Computed values

When Ru$_3$Pd$_3$Al$_4$Ga$_2$ in C2/m is calculated with r2SCAN meta-GGA, the average nearest-neighbor distance around Ga (CN = 14) is 2.791 Å and the average nearest-neighbor distance around Al (CN = 14) is 2.786 Å.